Simulation summary

## KP (potassium monophosphide) (space group P2₁2₁2₁), electron carriers
r2SCAN+SOC results
largest ratio of power factor to scattering time at 300 K: 5.4 ×10¹⁰ W/(m K² s)
largest ratio of power factor to scattering time at 600 K: 14 ×10¹⁰ W/(m K² s)
largest ratio of power factor to scattering time at 900 K: 25 ×10¹⁰ W/(m K² s)

## CdHgTeSe (space group R3m), Vac_Te center
r2SCAN+rVV10 with HSE06 band edges results
remark: further charges may be stable
transition level (0/+2) above Ev: 0.08 eV
transition level (0/+2) below Ec: 0.32 eV

## AuPt (space group R3̄m)
GGA-PBEsol results
lowest optical phonon frequency at Γ (imaginary shown as negative): 69.88 1/cm

## HfScAgS₄ (space group Imma)
HSE06+SOC results
intrinsic Saa(900 K): -186 μV K⁻¹
undoped b-axis Seebeck coefficient at 900 K: -324 μV K⁻¹
intrinsic Seebeck coefficient along the c axis at 900 K: 180 μV K⁻¹

## Ga₇Pd₅La (space group Imm2)
r²SCAN results
DOS(EF): 0.37 per eV per atom

## Nb₅Ta₂(0001) slab (space group R3̄m), 19.9 Å film
HSE results
density of electronic states g(E) within roughly 0.2 eV on either side of the Fermi level: 1.009 states/eV per atom

## Zn₃Se₂S (space group Cc)
HSE results
computed E_gap: 2.59 eV

## Cs4TlNp3O12 (space group I4/mmm)
r2SCAN+U results
n(Np 6d) per atom summed over filled states: 1.7
centroid of the occupied Np 6d PDOS (E_VBM = 0): -3.19 eV
n(Np 5f) per atom summed over filled states: 3.6
centroid of the occupied Np 5f PDOS (E_VBM = 0): -1.66 eV
n(O 2p) per atom summed over filled states: 4.6
centroid of the occupied O 2p PDOS (E_VBM = 0): -2.04 eV

## ErSeI (space group Pmmn)
r2SCAN+rVV10 results
electron effective mass along the a axis: 0.40 m₀
electron effective mass along the c axis: 1.2 m₀
electron effective mass along [010]: 1.4 m₀

## ZnLa₄C (space group C2/c)
r²SCAN results
ρλ product along the least favorable axis: 42.6 ×10⁻¹⁶ Ω m²
degree of transport spin polarisation: -11 %

## Cs₂TeBr₆(100)/PtS(101)
r2SCAN+rVV10 results
ideal work of separation: 0.38 J m⁻²
shortest interatomic distance across the interface: 2.58 Å
dipole-induced potential shift at the interface: -2.01 eV

## Co₂ReVB₂ (space group Pmn2₁)
r²SCAN results
bulk elastic modulus: 338 GPa